## K2PdSe2 in Cmc2_1, in the unit cell of K2PdS2
PBEsol results
lowest optical phonon at the zone centre (negative if imaginary): 21.35 cm⁻¹
mean electronic relative permittivity: 6.554
long-wavelength refractive index (mean over directions): 2.560

## Ca2InCuP2 in P-6m2
PET-MAD-S 1.6 (machine-learned potential) results
lowest optical phonon at the zone centre (negative if imaginary): -129.1 cm⁻¹

## SrAlF6 in Fm-3m, +1.2% biaxial strain in the (001) plane
PET-MAD-S 1.6 (machine-learned potential) results
lowest optical phonon at the zone centre (negative if imaginary): -56.66 cm⁻¹

## Ni3ZnC in Pm-3m, +1.6% biaxial strain in the (001) plane, other dimensions held
r2SCAN results
lowest optical phonon at the zone centre (negative if imaginary): 139.7 cm⁻¹

## WB2 in R-3m
r2SCAN results
lowest optical phonon at the zone centre (negative if imaginary): 139.7 cm⁻¹

## CaAuF5 in P-1, (001) biaxial strain, ε = +0.5%
PBEsol results
lowest optical phonon at the zone centre (negative if imaginary): 67.51 cm⁻¹
mean electronic relative permittivity: 2.313
long-wavelength refractive index (mean over directions): 1.521

## Ca4TeSeF4 in Cmmm, (001) biaxial strain, ε = +2%
HSE06 results
lowest optical phonon at the zone centre (negative if imaginary): 52.21 cm⁻¹

## InGa5TlSb7 in R3m
PBEsol results
lowest optical phonon at the zone centre (negative if imaginary): 19.16 cm⁻¹

## GaAl2BP4 in R3m, (0001) biaxial strain, ε = -1.2%
r2SCAN results
lowest optical phonon at the zone centre (negative if imaginary): 80.15 cm⁻¹
mean electronic relative permittivity: 8.593
long-wavelength refractive index (mean over directions): 2.931

## In5P2As3 in R3m
PBEsol results
lowest optical phonon at the zone centre (negative if imaginary): 31.97 cm⁻¹
mean lattice thermal conductivity at 300 K: 23.08 W/(m K)
lattice thermal conductivity across the c axis at 300 K: 23.54 W/(m K)
lattice thermal conductivity along the c axis at 300 K: 22.16 W/(m K)
mean lattice thermal conductivity at 300 K with a single isotope of each element: 23.13 W/(m K)

## B19 VPt in Pmma, +4.5% uniaxial strain along [001]
PET-OMAD-S (machine-learned potential) results
lowest optical phonon at the zone centre (negative if imaginary): 84.27 cm⁻¹

## H4ZnO2Br2 in C2/m
SevenNet-0 (machine-learned potential) results
lowest optical phonon at the zone centre (negative if imaginary): -82.92 cm⁻¹

## Ca4Fe in Pm-3m, in the unit cell of Ca4Pt
PBEsol results
lowest optical phonon at the zone centre (negative if imaginary): 53.12 cm⁻¹

## alpha-Pt2Si
AM05 results
lowest optical phonon at the zone centre (negative if imaginary): 139.9 cm⁻¹

## Ti2HgCl4 in C2/m, at 2 GPa
rVV10 results
lowest optical phonon at the zone centre (negative if imaginary): 17.87 cm⁻¹

## W2Mo2Al3Pt in Cmm2
PBEsol results
lowest optical phonon at the zone centre (negative if imaginary): -61.36 cm⁻¹